Simulation summary

We ran r²SCAN+U+rVV10 on Mn$_{2}$Ti$_{2}$O$_{5}$Br$_{2}$ [I4/mmm] and found that its electron mass (in the ab plane) is 0.68 m_e.
When Na$_{2}$MgHfO$_{4}$ [P2/m] is calculated with r2SCAN, the electron mass (along b) is 0.49 m_e, the electron mass (at 9° from [101]) is 2.2 m_e and the electron mass (at 12° from [10−1]) is 11 m_e.
When SnV$_{3}$O$_{9}$ [Cc] is calculated with r²SCAN+U, the electron mass (along b) is 1.2 m_e, the electron mass (at 11° from the normal to the ab plane) is 1.3 m_e and the electron mass (at 11° from a) is 3.5 m_e.
We ran r²SCAN+rVV10 on dipotassium diselenide [P$\bar{6}$2m] and found that its electron mass (in the ab plane) is 2.7 m_e and its electron mass (along c) is 0.14 m_e.
When CaAuF$_{4}$ [I4/mcm] is calculated with r2SCAN, the electron mass (along c) is 19 m_e.
When ZnPd(NH$_{3}$)$_{4}$(C$_{2}$O$_{4}$)$_{2}$·4H$_{2}$O [I222] is calculated with r²SCAN+rVV10, the electron mass (along a) is 8.3 m_e, the electron mass (along c) is 9.8 m_e and the electron mass (along b) is 21 m_e.
When AgP$_{3}$S$_{6}$ [P2/c] is calculated with r²SCAN+rVV10, the electron mass (along b) is 0.96 m_e, the electron mass (at 15° from the normal to the ab plane) is 1.1 m_e and the electron mass (at 15° from a) is 2.6 m_e.
When Ag$_{6}$OsF$_{12}$ [R$\bar{3}$] is calculated with r2SCAN, the electron mass (along c) is 26 m_e.